{"compound": "Ca₂Ag₃Au₂", "space_group": "#12", "method": "DFT (r2SCAN)", "volume per atom [Å^3/atom]": 21.8}